We ran r2SCAN+rVV10 on La2Al2I (P63/mmc, #194) and found that its reflectance (450 nm) is 39 %, its reflectance (550 nm) is 44 %, its reflectance (633 nm) is 47 % and its reflectance (650 nm) is 48 %.